Computed values

Formula & Space group & Functional & Refractive index at long wavelengths & Electronic permittivity & Refractive index at 589 nm & Birefringence at long wavelengths & Birefringence at 589 nm & Onset of direct absorption at 1 per μm [eV] \\
\hline
Ba2 Li2 S5 U1 & C2/m, no. 12 & r2SCAN shifted to the HSE06 gap & 2.19 & 4.81 & 2.33 & 0.159 & 0.302 & 2.42 \\